r²SCAN predicts that CuGa6Ru5 [Immm, no. 71] has a reflectance (450 nm) of 44 %, a reflectance (550 nm) of 48 %, a reflectance (633 nm) of 50 % and a reflectance (650 nm) of 50 %.
r²SCAN gives Au3Ca2Sr2 [R-3m, no. 166] a reflectance (450 nm) of 27 %, a reflectance (550 nm) of 64 %, a reflectance (633 nm) of 75 % and a reflectance (650 nm) of 77 %.
r²SCAN gives Y6Pt2Al [Immm] a reflectance (450 nm) of 48 %, a reflectance (550 nm) of 52 %, a reflectance (633 nm) of 55 % and a reflectance (650 nm) of 56 %.
r²SCAN gives AlDy2Ni2 [Immm, no. 71] a reflectance (450 nm) of 54 %, a reflectance (550 nm) of 55 %, a reflectance (633 nm) of 55 % and a reflectance (650 nm) of 56 %.
r²SCAN predicts that Ag2Ca2Y [P4/mbm, no. 127] has a reflectance (450 nm) of 64 %, a reflectance (550 nm) of 62 %, a reflectance (633 nm) of 66 % and a reflectance (650 nm) of 66 %.
r²SCAN predicts that B2Fe5Y [Immm, no. 71] has a reflectance (450 nm) of 56 %, a reflectance (550 nm) of 55 %, a reflectance (633 nm) of 57 % and a reflectance (650 nm) of 57 %.
r²SCAN predicts that VW2MnB4 [Pmm2] has a reflectance (450 nm) of 49 %, a reflectance (550 nm) of 53 %, a reflectance (633 nm) of 55 % and a reflectance (650 nm) of 56 %.
r²SCAN predicts that Ba2CaPt4Ga3 [P-4m2] has a reflectance (450 nm) of 37 %, a reflectance (550 nm) of 49 %, a reflectance (633 nm) of 54 % and a reflectance (650 nm) of 54 %.
r²SCAN predicts that Au3MgZn2 [P4/mmm, no. 123] has a reflectance (450 nm) of 83 %, a reflectance (550 nm) of 76 %, a reflectance (633 nm) of 72 % and a reflectance (650 nm) of 71 %.
r²SCAN predicts that ordered Sr0.8Ca0.2Mg [P4/mmm, no. 123] has a reflectance (450 nm) of 58 %, a reflectance (550 nm) of 61 %, a reflectance (633 nm) of 55 % and a reflectance (650 nm) of 54 %.
r²SCAN predicts that Sc2PdAgGa4 [Amm2] has a reflectance (450 nm) of 51 %, a reflectance (550 nm) of 54 %, a reflectance (633 nm) of 56 % and a reflectance (650 nm) of 56 %.
r²SCAN predicts that CaInMg [P-62m, no. 189] has a reflectance (450 nm) of 60 %, a reflectance (550 nm) of 63 %, a reflectance (633 nm) of 67 % and a reflectance (650 nm) of 68 %.
r²SCAN predicts that NbRu5Ta6 [Immm, no. 71] has a reflectance (450 nm) of 58 %, a reflectance (550 nm) of 56 %, a reflectance (633 nm) of 57 % and a reflectance (650 nm) of 57 %.
r²SCAN gives BIr2RuSc [P4/mmm, no. 123] a reflectance (450 nm) of 54 %, a reflectance (550 nm) of 48 %, a reflectance (633 nm) of 45 % and a reflectance (650 nm) of 44 %.
r²SCAN predicts that AgGeLa4O [Cmcm, no. 63] has a reflectance (450 nm) of 44 %, a reflectance (550 nm) of 44 %, a reflectance (633 nm) of 51 % and a reflectance (650 nm) of 53 %.
r²SCAN gives Ag2AuSn4 [C2/m, no. 12] a reflectance (450 nm) of 73 %, a reflectance (550 nm) of 75 %, a reflectance (633 nm) of 76 % and a reflectance (650 nm) of 77 %.
r²SCAN+U+rVV10 gives K2CoBr2Cl4 [C2/m] a reflectance (450 nm) of 16 %, a reflectance (550 nm) of 8 %, a reflectance (633 nm) of 5 % and a reflectance (650 nm) of 5 %.
r²SCAN gives YbRu2Ge2 [I4/mmm] a reflectance (450 nm) of 41 %, a reflectance (550 nm) of 44 %, a reflectance (633 nm) of 46 % and a reflectance (650 nm) of 45 %.
r²SCAN predicts that Y2RuGa [P4/mmm] has a reflectance (450 nm) of 47 %, a reflectance (550 nm) of 51 %, a reflectance (633 nm) of 53 % and a reflectance (650 nm) of 53 %.
r²SCAN predicts that Hf4NbTi3 [Pmm2, no. 25] has a reflectance (450 nm) of 57 %, a reflectance (550 nm) of 60 %, a reflectance (633 nm) of 61 % and a reflectance (650 nm) of 61 %.
r²SCAN+rVV10 gives KCuZrTe2Se [Cmcm] a reflectance (450 nm) of 31 %, a reflectance (550 nm) of 40 %, a reflectance (633 nm) of 39 % and a reflectance (650 nm) of 38 %.
r²SCAN+rVV10 gives Ag2Bi5Ca5 [C2/m, no. 12] a reflectance (450 nm) of 51 %, a reflectance (550 nm) of 48 %, a reflectance (633 nm) of 49 % and a reflectance (650 nm) of 48 %.
r²SCAN gives TaTi3 [Cmcm, no. 63] a reflectance (450 nm) of 54 %, a reflectance (550 nm) of 58 %, a reflectance (633 nm) of 57 % and a reflectance (650 nm) of 57 %.
r²SCAN gives Au2Pt7Sr3 [R-3m, no. 166] a reflectance (450 nm) of 53 %, a reflectance (550 nm) of 60 %, a reflectance (633 nm) of 61 % and a reflectance (650 nm) of 61 %.